Calculated properties

chalcopyrite silver indium sulfide (space group I-42d, tetragonal) / DFT (LDA) / unit cell volume (16 atoms): 375.9 Å³
Ta2Nb2C3 (space group R3m, rhombohedral) / optPBE-vdW / unit cell volume (hexagonal axes): 264.4 Å³ / number of atoms in the cell: 21
BaSnH3 (space group C2/m, monoclinic) / DFT-HSE06 / cell volume: 393.8 Å³ / number of atoms in the cell: 20
Cu2AgIn (space group P4/mmm) / PET-MAD-S 1.6 (machine-learned potential) / cell volume: 61.38 Å³ / number of atoms in the cell: 4
NbVN (space group P31m, trigonal) / DFT-r2SCAN / conventional cell volume (Z = 3): 107.4 Å³ / volume per atom: 11.93 Å³
Sc4CSb2 (space group I4/mmm, tetragonal) / r²SCAN+SOC / unit cell volume: 293.0 Å³ / number of atoms in the cell: 14 / volume per atom: 20.93 Å³
ZnSnO3 (space group R-3c) / DFT-PBEsol / cell volume (hexagonal axes): 344.7 Å³ / number of atoms in the cell: 30
AuIn3O6 (space group P-1, triclinic) / DFT-HSE06 / unit-cell volume (Z = 1): 122.8 Å³
Fe7Si4O16 (space group P2_1/c, monoclinic) / r²SCAN+U / unit cell volume (54 atoms): 592.9 Å³ / volume per atom: 10.98 Å³
La4Ag2PbGa (space group R-3m, rhombohedral) / DFT-PBEsol / cell volume V (hexagonal axes): 657.8 Å³ / number of formula units Z: 3
NbAu4Ag (space group P4/mmm, tetragonal) / DFT-r2SCAN / volume of the conventional unit cell (6 atoms): 104.7 Å³
K6Au2IBr3 (space group C2, monoclinic) / r²SCAN+D4 / unit cell volume: 895.9 Å³ / number of formula units Z: 2
Ca3CoN3 (space group P63/m) / DFT-r2SCAN / conventional cell volume (Z = 2): 220.2 Å³
Sr2LaTaO6 (space group R-3) / DFT-r2SCAN / cell volume V (hexagonal axes): 457.4 Å³ / number of atoms in the cell: 30
Y7Al2Te2 (space group Imm2, orthorhombic) / DFT-r2SCAN / volume of the conventional unit cell (22 atoms): 631.4 Å³
hexagonal-diamond Ge (space group P63/mmc) / DFT-PBEsol / cell volume (4 atoms): 91.06 Å³
FeSi-type RuSi (space group P213) / PET-OMAD-S (machine-learned potential) / unit-cell volume (8 atoms): 103.0 Å³
V6ZnAl5 (space group Immm, orthorhombic) / DFT-r2SCAN / unit-cell volume: 349.4 Å³ / number of formula units Z: 2
Cd7SnS4Se4 (space group Cmmm) / DFT-PBEsol / unit cell volume (Z = 2): 681.6 Å³
FrRbSe3S (space group Cm, monoclinic) / DFT-PBEsol / unit cell volume: 389.5 Å³ / number of atoms in the cell: 12
Ca6SiGe5 (space group C2, monoclinic) / SevenNet-l3i5 (machine-learned potential) / unit-cell volume: 596.5 Å³ / number of atoms in the cell: 24
Al (aluminum) / DFT-PBEsol / volume of the conventional unit cell: 64.61 Å³ / number of atoms in the cell: 4
Zr2BeSi (space group Amm2, orthorhombic) / DFT-r2SCAN / unit-cell volume (8 atoms): 136.6 Å³ / volume per atom: 17.08 Å³
rock-salt tin antimonide / vdW-DF-C09 / volume of the unit cell (Z = 4): 232.0 Å³